Within r2SCAN+rVV10, LiTl3Se2 (space group C2/m) is found to have a volume of the conventional unit cell (24 atoms) of 696.5 Å³.
Al3PO7 (space group R3m, #160) was studied in MACE-MPA-0 (machine-learned potential), where its volume of the conventional unit cell (hexagonal axes) equals 344.6 Å³ and its number of atoms in the cell equals 33.
Hf6Ga2C (space group P4/mmm) was studied in PBEsol, where its volume of the conventional unit cell (9 atoms) equals 164.7 Å³ and its volume per atom equals 18.30 Å³.
Within PET-MAD-S 1.6 (machine-learned potential), InGa3N4 (space group P3m1, #156) is found to have a volume of the conventional unit cell of 198.2 Å³ and a number of formula units Z of 2.
TaIrCoAl (space group P4mm, #99) was studied in PET-OMat-S (machine-learned potential), where its volume of the conventional unit cell equals 55.82 Å³ and its number of atoms in the cell equals 4.
Within BEEF-vdW, Zr3Te2Se (space group C2/m, #12) is found to have a volume of the conventional unit cell of 612.1 Å³ and a number of formula units Z of 4.
Within PET-OMat-S (machine-learned potential), 2H-AgGaO2 (space group P63/mmc) is found to have a volume of the conventional unit cell (8 atoms) of 100.1 Å³.
Re2Si (space group I4/mmm, #139) was studied in r2SCAN, where its volume of the conventional unit cell (6 atoms) equals 80.70 Å³.
Within r2SCAN+U, Mo9O26 (space group P2/c, #13) is found to have a volume of the conventional unit cell (70 atoms) of 1002 Å³.
Cu2Zn3 (space group R-3m, #166) was studied in MS-B86bl, where its volume of the conventional unit cell (hexagonal axes, Z = 3) equals 192.2 Å³ and its volume per atom equals 12.81 Å³.
Within PBE, BiScF6 (space group Fm-3m, #225) is found to have a volume of the conventional unit cell (Z = 4) of 644.2 Å³.
Within SevenNet-l3i5 (machine-learned potential), Ti2Mo2GeSi (space group P4mm) is found to have a volume of the conventional unit cell (6 atoms) of 90.73 Å³.
Rh3Co2 (space group I4/mmm, #139) was studied in PBEsol, where its volume of the conventional unit cell equals 123.5 Å³, its number of formula units Z equals 2 and its volume per atom equals 12.35 Å³.
YLuB4C4 (space group P4/m, #83) was studied in r2SCAN, where its volume of the conventional unit cell (Z = 1) equals 99.53 Å³ and its volume per atom equals 9.953 Å³.
Hf2IrRhAs2 (space group P-4m2) was studied in LDA, where its volume of the conventional unit cell equals 107.9 Å³ and its number of formula units Z equals 1.
Within r2SCAN+U, ZnFe7O8 (space group P2/c, #13) is found to have a volume of the conventional unit cell of 326.7 Å³ and a number of atoms in the cell of 32.
MgBePb2As4 (space group I-4, #82) was studied in PBEsol, where its volume of the conventional unit cell (Z = 2) equals 412.7 Å³.
Within PBE, Nd2LuO4I (space group P4/mmm, #123) is found to have a volume of the conventional unit cell (8 atoms) of 155.4 Å³.
CaSnN2 (space group R-3m, #166) was studied in r2SCAN, where its volume of the conventional unit cell (hexagonal axes, Z = 3) equals 156.7 Å³.
BaMoO3 (space group C2/c, #15) was studied in r2SCAN+U, where its volume of the conventional unit cell (Z = 12) equals 846.0 Å³.
LiLuRuH6 (space group F-43m) was studied in r2SCAN+D3(BJ)-ATM, where its volume of the conventional unit cell (Z = 4) equals 300.2 Å³.
In7PAs3Sb3 (space group Imm2, #44) was studied in PBE, where its volume of the conventional unit cell (Z = 2) equals 895.8 Å³.
Li4ScOsO6 (space group C2, #5) was studied in r2SCAN, where its volume of the conventional unit cell equals 225.4 Å³, its number of atoms in the cell equals 24 and its volume per atom equals 9.390 Å³.
Within rigid-ion Morse (force field), CaSrTi2O6 (space group Pmm2) (remark: doubtful) is found to have a volume of the conventional unit cell of 117.3 Å³ and a number of formula units Z of 1.
zinc-blende ZnS (space group F-43m, #216) was studied in PET-OMat-S (machine-learned potential), where its volume of the conventional unit cell (8 atoms) equals 161.6 Å³.
KCmTe4 (space group P4/nbm, #125) was studied in r2SCAN+rVV10, where its volume of the conventional unit cell equals 409.3 Å³, its number of atoms in the cell equals 12 and its volume per atom equals 34.11 Å³.
Within PET-OMAD-S (machine-learned potential), Cd2Hg2SeTe3 (space group R3m, #160) is found to have a volume of the conventional unit cell (hexagonal axes, 24 atoms) of 790.9 Å³ and a volume per atom of 32.95 Å³.
Within r2SCAN+rVV10, Ba6N3H2I (space group P-3m1, #164) is found to have a volume of the conventional unit cell of 312.6 Å³ and a number of atoms in the cell of 12.
Within r2SCAN+rVV10, Na2CdGeS4 (space group Pc, #7) is found to have a volume of the conventional unit cell of 396.3 Å³, a number of atoms in the cell of 16 and a volume per atom of 24.77 Å³.
Hf4CuGa (space group P4/mcc, #124) was studied in r2SCAN, where its volume of the conventional unit cell (12 atoms) equals 228.9 Å³.
Na3Li3MgBr8 (space group R-3m, #166) was studied in r2SCAN+rVV10, where its volume of the conventional unit cell (hexagonal axes) equals 1081 Å³ and its number of formula units Z equals 3.
TiMo (space group C2/m, #12) was studied in LDA, where its volume of the conventional unit cell equals 181.9 Å³ and its number of atoms in the cell equals 12.